Computed values

tetragonal magnesium cadmium zinc oxide (Mg₅CdZn₂O₈) (space group #123) | MACE-MPA-0 (machine-learned potential) | unit cell volume: 167.2 Å³ | number of formula units Z: 1 | volume per atom: 10.45 Å³
tetragonal CTe₂ (space group #122) | r²SCAN+rVV10 | unit cell volume: 294.8 Å³ | number of formula units Z: 4
Ba2ZnO3 (space group C2/c) | PBEsol | unit cell volume: 816.5 Å³ | number of formula units Z: 8
tetragonal intermetallic HfAuMn (space group #107) | r2SCAN (remark: not the ground state) | unit cell volume (6 atoms): 106.3 Å³